[r2SCAN meta-GGA] scandium cobalt aluminum germanide (Sc2CoAl4Ge2) (space group I4/mmm): room-temperature resistivity = 23.0 μΩ·cm